First-principles data

At the r²SCAN + SOC level, Mn₇AuN₂ [P4/mmm, No. 123] shows an orbital moments (spins along c, Au) of 0.071 μB, an orbital moments (spins along c, N) of -0.002 μB, an orbital moments (spins along a, Au) of 0.071 μB and an orbital moments (spins along a, N) of -0.002 μB.
At the r²SCAN + SOC level, Ta2NiPd9 [P4/mmm] shows an orbital moments (spins along c, Ni) of 0.089 μB and an orbital moments (spins along a, Ni) of 0.093 μB.
At the r²SCAN + SOC level, ScZr₂Fe [Immm, No. 71] shows an orbital moments (spins along c, Sc) of -0.003 μB, an orbital moments (spins along b, Sc) of -0.003 μB and an orbital moments (spins along b, Fe) of 0.020 μB.
According to r²SCAN + SOC, Fr₃CrF₆ [Fm-3m, No. 225] has an orbital moments (spins along a, Cr) of -0.028 μB.
According to r²SCAN + SOC, EuMgH₄ [Cmc2₁, No. 36] has an orbital moments (spins along a, Eu) of -0.082 μB.
At the r²SCAN + SOC level, Cu₃FeS₄ [I-42m, No. 121] shows an orbital moments (spins along c, S) of -0.003 μB and an orbital moments (spins along a, S) of -0.003 μB.
According to r²SCAN + SOC, NbV2S6 [C2/m] has an orbital moments (spins along [0.19 0 1], Nb) of -0.004 μB, an orbital moments (spins along [0.19 0 1], V) of -0.021 μB, an orbital moments (spins along b, Nb) of -0.004 μB and an orbital moments (spins along b, V) of -0.018 μB.
At the r²SCAN + SOC level, FeCo2Ga4 [I4/mmm] shows an orbital moments (spins along c, Co) of 0.051 μB and an orbital moments (spins along a, Co) of 0.047 μB.
According to r²SCAN + SOC, Sc₂CrAuC [P4/mmm, No. 123] has an orbital moments (spins along a, Cr) of -0.041 μB.
According to r²SCAN + SOC, YFeRuSi₂ [I-4m2, No. 119] has an orbital moments (spins along [1 0 0], Ru) of 0.002 μB, an orbital moments (spins along b, Fe) of 0.064 μB and an orbital moments (spins along b, Ru) of 0.004 μB.
According to r²SCAN + SOC, NbVPd₂ [P4/mmm, No. 123] has an orbital moments (spins along c, V) of -0.027 μB and an orbital moments (spins along a, V) of -0.017 μB.
According to r²SCAN + SOC, BaPdRhO₆ [P312, No. 149] has an orbital moments (spins along c, Pd) of 0.009 μB, an orbital moments (spins along c, O) of 0.008 μB and an orbital moments (spins along [1 −1 0], Pd) of 0.010 μB.
According to r²SCAN + SOC, VBr₂ [P-3m1, No. 164] has an orbital moments (spins along [2 4 −1], V) of -0.006 μB.
According to r²SCAN + SOC, TiCoRhGa [F-43m] has an orbital moments (spins along c, Co) of 0.038 μB, an orbital moments (spins along a, Co) of 0.038 μB and an orbital moments (spins along a, Rh) of 0.004 μB.
According to r²SCAN + SOC, Co₂FeSi [Fm-3m, No. 225] has an orbital moments (spins along a, Co) of 0.036 μB and an orbital moments (spins along a, Fe) of 0.037 μB.
At the r²SCAN + SOC level, Ni₉PtGe₂ [P4/mmm, No. 123] shows an orbital moments (spins along c, Pt) of 0.127 μB and an orbital moments (spins along a, Pt) of 0.162 μB.
According to r²SCAN + SOC, VP₄ [C2/m, No. 12] has an orbital moments (spins along b, V) of -0.009 μB.
According to r²SCAN + SOC, MnPdAuZn [I-4m2, No. 119] has an orbital moments (spins along c, Au) of 0.026 μB and an orbital moments (spins along a, Au) of 0.027 μB.
At the r²SCAN + SOC level, ScHfFe₂ [Fm-3m, No. 225] shows an orbital moments (spins along c, Fe) of 0.065 μB.
At the r²SCAN + SOC level, HfFePt₂ [I4/mmm, No. 139] shows an orbital moments (spins along c, Hf) of -0.013 μB, an orbital moments (spins along c, Fe) of 0.063 μB and an orbital moments (spins along a, Pt) of 0.028 μB.
At the r²SCAN + SOC level, TiV2Se6 [C2/m] shows an orbital moments (spins along [0.44 0 1], Ti) of -0.002 μB, an orbital moments (spins along [0.44 0 1], V) of -0.019 μB and an orbital moments (spins along b, Ti) of 0.001 μB.
According to r²SCAN + SOC, LiSr₃RuO₆ [R-3c, No. 167] has an orbital moments (spins along c, O) of 0.003 μB and an orbital moments (spins along a, O) of 0.003 μB.
At the r²SCAN + SOC level, Pt2NiAl [P4/mmm] shows an orbital moments (spins along c, Ni) of 0.014 μB and an orbital moments (spins along a, Pt) of 0.030 μB.
At the r²SCAN + SOC level, TaMo₂Fe₉ [R-3m, No. 166] shows an orbital moments (spins along c, Mo) of 0.004 μB.
According to r²SCAN + SOC, InCrF3 [C2/m] has an orbital moments (spins along [0.35 0 1], Cr) of -0.037 μB.
According to r²SCAN + SOC, Y₃Co₄B₄C₃ [I4/mmm, No. 139] has an orbital moments (spins along c, Co) of 0.038 μB and an orbital moments (spins along a, Co) of 0.062 μB.
According to r²SCAN + SOC, Sc₃VO [P4/mmm, No. 123] has an orbital moments (spins along c, V) of -0.024 μB and an orbital moments (spins along a, V) of -0.024 μB.
According to r²SCAN + SOC, MnNiGe [P-62m] has an orbital moments (spins along c, Ni) of 0.003 μB and an orbital moments (spins along a, Ni) of 0.002 μB.
At the r²SCAN + SOC level, Heusler Co₂VGa shows an orbital moments (spins along a, Co) of 0.023 μB and an orbital moments (spins along a, V) of -0.011 μB.
At the r²SCAN + SOC level, Mg2Co3Si [R-3m] shows an orbital moments (spins along c, Co) of 0.080 μB and an orbital moments (spins along a, Co) of 0.057 μB.
At the r²SCAN + SOC level, La₂Co₅Ga₄ [Fmmm, No. 69] shows an orbital moments (spins along c, La) of -0.001 μB.
According to r²SCAN + SOC, Ti₂CrNiRh₂Al₂ [P-4m2, No. 115] has an orbital moments (spins along c, Ti) of -0.003 μB, an orbital moments (spins along c, Ni) of 0.029 μB, an orbital moments (spins along a, Ti) of -0.002 μB and an orbital moments (spins along a, Ni) of 0.028 μB.